Simulation summary

compound & symmetry & system & method & result \\
\hline
LiAlSiO$_4$ & I$\bar{4}$ & temperature: 300 & PET-MAD, anharmonic (SCPH), on a structure that the potential relaxed and DFT didn't & static frequency of the softest supercell mode at 300 K from SCPH with an MLIP 83 cm^-1; static ω of the softest cell-doubling phonon (T = 300 K, SCPH, ML potential) 83 cm^-1; lowest static optical phonon frequency at Γ, if that mode is polar (SCPH, ML potential, 300 K) 227 cm^-1; SCPH anharmonicity score at 300 K computed with a machine-learned interatomic potential 0.20; MLIP-based SCPH lattice vibrational free energy at 300 K 75.4 meV atom⁻¹; lowest temperature of dynamical stability from SCPH with an MLIP 0.0 K \\
RbNa$_5$As$_2$ & P4/mmm & temperature: 300 & PET-OMAD, anharmonic (SCPH) (on a structure that the potential relaxed and DFT didn't) & static frequency of the softest supercell mode at 300 K from SCPH with an MLIP -22 cm^-1; static ω of the softest cell-doubling phonon (T = 300 K, SCPH, ML potential) -22 cm^-1; lowest static optical phonon frequency at Γ, if that mode is polar (SCPH, ML potential, 300 K) 24 cm^-1; SCPH anharmonicity score at 300 K computed with a machine-learned interatomic potential 0.38 \\
LaZn$_2$Ga$_2$ & I4/mmm & temperature: 300 & PET-OMat, anharmonic (SCPH), on a structure that the potential relaxed and DFT didn't & static frequency of the softest supercell mode at 300 K from SCPH with an MLIP 39 cm^-1; static ω of the softest cell-doubling phonon (T = 300 K, SCPH, ML potential) 50 cm^-1; lattice anharmonicity σ for thermal plus zero-point displacements at 300 K by SCPH with a machine-learning force field 0.26; MLIP-based SCPH lattice vibrational free energy at 300 K -42.7 meV atom⁻¹; lowest temperature of dynamical stability from SCPH with an MLIP 0.0 K; lattice anharmonicity σ at 300 K (SCPH with a machine-learned force field, zero-point effects omitted) 0.25 \\
rocksalt strontia & - & temperature: 300 & PET-MAD, anharmonic (SCPH) (on a structure that the potential relaxed and DFT didn't) & static frequency of the softest supercell mode at 300 K from SCPH with an MLIP 66 cm^-1; static ω of the softest cell-doubling phonon (T = 300 K, SCPH, ML potential) 102 cm^-1; lowest static optical phonon frequency at Γ, if that mode is polar (SCPH, ML potential, 300 K) 209 cm^-1; SCPH anharmonicity score at 300 K computed with a machine-learned interatomic potential 0.22; MLIP-based SCPH lattice vibrational free energy at 300 K 0.6 meV atom⁻¹; lowest temperature of dynamical stability from SCPH with an MLIP 0.0 K \\
CsAl2OF5 & I-4m2 & temperature: 300 & PET-MAD, anharmonic (SCPH), on a structure that the potential relaxed and DFT didn't & static frequency of the softest supercell mode at 300 K from SCPH with an MLIP 48 cm^-1; static ω of the softest cell-doubling phonon (T = 300 K, SCPH, ML potential) 48 cm^-1; lowest static optical phonon frequency at Γ, if that mode is polar (SCPH, ML potential, 300 K) 70 cm^-1; SCPH anharmonicity score at 300 K computed with a machine-learned interatomic potential 0.22; MLIP-based SCPH lattice vibrational free energy at 300 K 34.4 meV atom⁻¹; lowest temperature of dynamical stability from SCPH with an MLIP 0.0 K \\
LiZn$_4$P$_3$ & R$\bar{3}$m & temperature: 300 & PET-OMAD, anharmonic (SCPH) (on a structure that the potential relaxed and DFT didn't) & static frequency of the softest supercell mode at 300 K from SCPH with an MLIP -36 cm^-1; static ω of the softest cell-doubling phonon (T = 300 K, SCPH, ML potential) -24 cm^-1; lowest static optical phonon frequency at Γ, if that mode is polar (SCPH, ML potential, 300 K) -36 cm^-1; SCPH anharmonicity score at 300 K computed with a machine-learned interatomic potential 0.40; lowest temperature of dynamical stability from SCPH with an MLIP 930 K \\
beta-silver bismuth selenide & - & temperature: 300 & PET-OMAD, anharmonic (SCPH) (on a structure that the potential relaxed and DFT didn't) & static frequency of the softest supercell mode at 300 K from SCPH with an MLIP 17 cm^-1; static ω of the softest cell-doubling phonon (T = 300 K, SCPH, ML potential) 21 cm^-1; lowest static optical phonon frequency at Γ, if that mode is polar (SCPH, ML potential, 300 K) 64 cm^-1; SCPH anharmonicity score at 300 K computed with a machine-learned interatomic potential 0.39; MLIP-based SCPH lattice vibrational free energy at 300 K -71.1 meV atom⁻¹; lowest temperature of dynamical stability from SCPH with an MLIP 0.0 K \\
Ca$_2$Ti$_3$O$_8$ & C2/m & temperature: 300 & PET-MAD, anharmonic (SCPH), on a structure that the potential relaxed and DFT didn't & static frequency of the softest supercell mode at 300 K from SCPH with an MLIP 69 cm^-1; static ω of the softest cell-doubling phonon (T = 300 K, SCPH, ML potential) 78 cm^-1; SCPH anharmonicity score at 300 K computed with a machine-learned interatomic potential 0.26; MLIP-based SCPH lattice vibrational free energy at 300 K 47.5 meV atom⁻¹; lowest temperature of dynamical stability from SCPH with an MLIP 0.0 K \\
CaYIr$_4$ & F$\bar{4}$3m & temperature: 300 & PET-OMAD, anharmonic (SCPH) (on a structure that the potential relaxed and DFT didn't) & static frequency of the softest supercell mode at 300 K from SCPH with an MLIP 50 cm^-1; static ω of the softest cell-doubling phonon (T = 300 K, SCPH, ML potential) 61 cm^-1; SCPH anharmonicity score at 300 K computed with a machine-learned interatomic potential 0.23; MLIP-based SCPH lattice vibrational free energy at 300 K -40.5 meV atom⁻¹; lowest temperature of dynamical stability from SCPH with an MLIP 0.0 K \\
AgCd$_4$P$_3$ & I$\bar{4}$m2 & temperature: 300 & PET-OMAD, anharmonic (SCPH) (on a structure that the potential relaxed and DFT didn't) & static frequency of the softest supercell mode at 300 K from SCPH with an MLIP 9 cm^-1; static ω of the softest cell-doubling phonon (T = 300 K, SCPH, ML potential) 9 cm^-1; lowest static optical phonon frequency at Γ, if that mode is polar (SCPH, ML potential, 300 K) 14 cm^-1; SCPH anharmonicity score at 300 K computed with a machine-learned interatomic potential 0.39; MLIP-based SCPH lattice vibrational free energy at 300 K -50.1 meV atom⁻¹; lowest temperature of dynamical stability from SCPH with an MLIP 0.0 K \\
Ba$_4$BN$_3$H$_2$ & R$\bar{3}$m & temperature: 300 & PET-OMat, anharmonic (SCPH), on a structure that the potential relaxed and DFT didn't & static frequency of the softest supercell mode at 300 K from SCPH with an MLIP 12 cm^-1; static ω of the softest cell-doubling phonon (T = 300 K, SCPH, ML potential) 12 cm^-1; lowest static optical phonon frequency at Γ, if that mode is polar (SCPH, ML potential, 300 K) 20 cm^-1; SCPH anharmonicity score at 300 K computed with a machine-learned interatomic potential 0.26; MLIP-based SCPH lattice vibrational free energy at 300 K 10.0 meV atom⁻¹; lowest temperature of dynamical stability from SCPH with an MLIP 0.0 K \\
Pb$_2$SnGeTe$_4$ & R$\bar{3}$m & temperature: 300 & PET-OMAD, anharmonic (SCPH) (on a structure that the potential relaxed and DFT didn't) & static frequency of the softest supercell mode at 300 K from SCPH with an MLIP 23 cm^-1; static ω of the softest cell-doubling phonon (T = 300 K, SCPH, ML potential) 23 cm^-1; SCPH anharmonicity score at 300 K computed with a machine-learned interatomic potential 0.35; MLIP-based SCPH lattice vibrational free energy at 300 K -82.5 meV atom⁻¹; lowest temperature of dynamical stability from SCPH with an MLIP 0.0 K \\
NaCuSe & Cmcm & temperature: 300 & PET-MAD, anharmonic (SCPH), on a structure that the potential relaxed and DFT didn't & static frequency of the softest supercell mode at 300 K from SCPH with an MLIP 16 cm^-1; static ω of the softest cell-doubling phonon (T = 300 K, SCPH, ML potential) 16 cm^-1; SCPH anharmonicity score at 300 K computed with a machine-learned interatomic potential 0.33; MLIP-based SCPH lattice vibrational free energy at 300 K -49.0 meV atom⁻¹; lowest temperature of dynamical stability from SCPH with an MLIP 0.0 K \\
PbBrCl & F-43m & temperature: 300 & PET-OMAD, anharmonic (SCPH) (on a structure that the potential relaxed and DFT didn't) & static frequency of the softest supercell mode at 300 K from SCPH with an MLIP 4 cm^-1; static ω of the softest cell-doubling phonon (T = 300 K, SCPH, ML potential) 14 cm^-1; lowest static optical phonon frequency at Γ, if that mode is polar (SCPH, ML potential, 300 K) 58 cm^-1; SCPH anharmonicity score at 300 K computed with a machine-learned interatomic potential 0.51; MLIP-based SCPH lattice vibrational free energy at 300 K -77.8 meV atom⁻¹ \\
AgPbI$_3$ & R3c & temperature: 300 & PET-OMAD, anharmonic (SCPH) (on a structure that the potential relaxed and DFT didn't) & static frequency of the softest supercell mode at 300 K from SCPH with an MLIP 11 cm^-1; static ω of the softest cell-doubling phonon (T = 300 K, SCPH, ML potential) 16 cm^-1; lowest static optical phonon frequency at Γ, if that mode is polar (SCPH, ML potential, 300 K) 20 cm^-1; SCPH anharmonicity score at 300 K computed with a machine-learned interatomic potential 0.51; MLIP-based SCPH lattice vibrational free energy at 300 K -105.2 meV atom⁻¹; lowest temperature of dynamical stability from SCPH with an MLIP 0.0 K \\
Na3AuTe & P4/nmm & temperature: 300 & PET-OMAD, anharmonic (SCPH) (on a structure that the potential relaxed and DFT didn't) & static frequency of the softest supercell mode at 300 K from SCPH with an MLIP -4 cm^-1; static ω of the softest cell-doubling phonon (T = 300 K, SCPH, ML potential) 2 cm^-1; SCPH anharmonicity score at 300 K computed with a machine-learned interatomic potential 0.50; MLIP-based SCPH lattice vibrational free energy at 300 K -65.7 meV atom⁻¹; lowest temperature of dynamical stability from SCPH with an MLIP 330 K \\
cubic potassium bismuthide & - & temperature: 300 & PET-OMAD, anharmonic (SCPH) (on a structure that the potential relaxed and DFT didn't) & static frequency of the softest supercell mode at 300 K from SCPH with an MLIP 14 cm^-1; static ω of the softest cell-doubling phonon (T = 300 K, SCPH, ML potential) 14 cm^-1; lowest static optical phonon frequency at Γ, if that mode is polar (SCPH, ML potential, 300 K) 53 cm^-1; SCPH anharmonicity score at 300 K computed with a machine-learned interatomic potential 0.38; MLIP-based SCPH lattice vibrational free energy at 300 K -90.1 meV atom⁻¹; lowest temperature of dynamical stability from SCPH with an MLIP 110 K \\
ThRh$_3$B & Pm$\bar{3}$m & temperature: 300 & PET-OMat, anharmonic (SCPH), on a structure that the potential relaxed and DFT didn't & static frequency of the softest supercell mode at 300 K from SCPH with an MLIP 37 cm^-1; static ω of the softest cell-doubling phonon (T = 300 K, SCPH, ML potential) 60 cm^-1; lattice anharmonicity σ for thermal plus zero-point displacements at 300 K by SCPH with a machine-learning force field 0.22; MLIP-based SCPH lattice vibrational free energy at 300 K -19.3 meV atom⁻¹; lowest temperature of dynamical stability from SCPH with an MLIP 0.0 K \\
Ba$_2$Sr & Cmcm & temperature: 300 & PET-OMat, anharmonic (SCPH), on a structure that the potential relaxed and DFT didn't & static frequency of the softest supercell mode at 300 K from SCPH with an MLIP 10 cm^-1; static ω of the softest cell-doubling phonon (T = 300 K, SCPH, ML potential) 10 cm^-1; lattice anharmonicity σ for thermal plus zero-point displacements at 300 K by SCPH with a machine-learning force field 0.24; MLIP-based SCPH lattice vibrational free energy at 300 K -108.4 meV atom⁻¹; lowest temperature of dynamical stability from SCPH with an MLIP 0.0 K \\
HgAl$_2$Te$_4$ & I$\bar{4}$ & temperature: 300 & PET-OMAD, anharmonic (SCPH), on a structure that the potential relaxed and DFT didn't & static frequency of the softest supercell mode at 300 K from SCPH with an MLIP 23 cm^-1; static ω of the softest cell-doubling phonon (T = 300 K, SCPH, ML potential) 28 cm^-1; lowest static optical phonon frequency at Γ, if that mode is polar (SCPH, ML potential, 300 K) 38 cm^-1; SCPH anharmonicity score at 300 K computed with a machine-learned interatomic potential 0.25; MLIP-based SCPH lattice vibrational free energy at 300 K -49.5 meV atom⁻¹; lowest temperature of dynamical stability from SCPH with an MLIP 0.0 K \\